Simulation summary

monoclinic W2Ir3Co3 (Pm) by r2SCAN meta-GGA => volume of the unit cell 106.1 Å³, number of formula units Z 1
orthorhombic Ce2NCl2F (Ibam) by r2SCAN+U => volume of the conventional unit cell 475.9 Å³, number of formula units Z 4
Fe2SBr2 (Cmc21) by r2SCAN+rVV10 => unit cell volume 482.2 Å³, number of formula units Z 4
triclinic Tl2GaNp3O12 (P-1) by r2SCAN+U => cell volume 314.5 Å³, number of atoms in the cell 18
orthorhombic NiIr (Pmmn) by r2SCAN meta-GGA => unit cell volume 50.36 Å³, number of formula units Z 2, volume per atom 12.59 Å³
cubic potassium hexabromoselenate (Fm-3m) by PET-OMat-S (machine-learned potential) => unit cell volume 1230 Å³, number of atoms in the cell 36, volume per atom 34.16 Å³
orthorhombic AuSn (Pnma) by r2SCAN+rVV10 => unit cell volume 172.5 Å³, number of atoms in the cell 8
cubic NiCuGaAl (F-43m) by r2SCAN meta-GGA => volume of the conventional unit cell (16 atoms) 197.1 Å³
BaAg2GeS4 (I-42m) by r2SCAN meta-GGA => unit cell volume (Z = 2) 379.2 Å³
YMn4Ga4Al4 (I4/mmm) by r2SCAN meta-GGA => unit-cell volume 405.1 Å³, number of atoms in the cell 26
tetragonal SrZrN2 (I-42d) by r2SCAN meta-GGA => unit cell volume 285.1 Å³, number of atoms in the cell 16, volume per atom 17.82 Å³
rhombohedral TiZrPTe2 (R3m) by DFT-LDA => unit cell volume (hexagonal axes) 333.1 Å³, number of formula units Z 3, volume per atom 22.21 Å³